Within PBEsol, Zr3Nb3N4O6 (Amm2) is found to have a unit-cell volume (Z = 2) of 428.2 Å³.
Within PBE+D3(BJ), SnPtS4 (P2/m) is found to have a conventional cell volume of 120.2 Å³ and a number of formula units Z of 1.
Within r2SCAN, MnNi2Be2 (I4mm) is found to have a volume of the unit cell (Z = 2) of 97.60 Å³.
Within PET-OMat-S (machine-learned potential), Sr2V2O5 (Pmmm) is found to have a conventional cell volume (9 atoms) of 123.1 Å³.
Within r2SCAN, Zr2CN (P-3m1) is found to have a unit cell volume of 151.2 Å³ and a number of formula units Z of 3.
Mn3NiP2 (P-62m) was studied in r2SCAN, where its volume of the unit cell equals 222.1 Å³ and its number of atoms in the cell equals 18.
GeSiO4 (Cc) was studied in PBE, where its conventional cell volume equals 386.6 Å³ and its number of formula units Z equals 4.
Within revTPSS, ThCo2Ni3 (Cmmm) is found to have a volume of the conventional unit cell of 160.7 Å³ and a number of formula units Z of 2.
Within PW91, In2NAs (P-4m2) is found to have a volume of the conventional unit cell of 87.94 Å³, a number of formula units Z of 1 and a volume per atom of 21.98 Å³.
CsKWF6 (P42/mmc) was studied in LDA, where its conventional cell volume (18 atoms) equals 294.9 Å³.
NbCd3 (Pm-3m) was studied in r2SCAN, where its volume of the unit cell (4 atoms) equals 77.96 Å³.
Within PET-OMat-S (machine-learned potential), Sr2AuAs (Fm-3m) is found to have a cell volume V of 452.3 Å³ and a number of formula units Z of 4.
RbAg3I6 (Cmmm) was studied in PET-OMAD-S (machine-learned potential), where its unit cell volume equals 714.1 Å³, its number of formula units Z equals 2 and its volume per atom equals 35.70 Å³.
Within r2SCAN, Cd4Ta2O9 (P21/c) is found to have a cell volume (60 atoms) of 741.6 Å³.
Pd3S4Cl2 (C2/m) was studied in r2SCAN, where its unit cell volume (Z = 2) equals 391.5 Å³.
YNiPdIn (F-43m) was studied in r2SCAN, where its volume of the conventional unit cell (16 atoms) equals 290.1 Å³ and its volume per atom equals 18.13 Å³.